DFT results

Na4CaCl6 (space group Cmcm) | r2SCAN | mean Bader charge (Na) 0.88 e | mean Bader charge (Ca) 1.63 e | mean Bader charge (Cl) -0.86 e
W2Se3Te (space group P3m1), +1.5% biaxial strain in the (0001) plane | HLE16 | calculated smallest direct gap 0.662 eV
YbZrS3 (space group R-3), neutral S vacancy, S-rich | r2SCAN+rVV10 | formation energy 4.57 eV
AuAlS2 (space group R-3m), holes | r2SCAN with spin–orbit coupling | Seebeck coefficient at 600 K (doping 1e+18 per cm³) 748 μV/K | Seebeck coefficient at 600 K (doping 1e+19 per cm³) 550 μV/K | Seebeck coefficient at 600 K (doping 1e+20 per cm³) 354 μV/K | Seebeck coefficient at 600 K (doping 1e+21 per cm³) 179 μV/K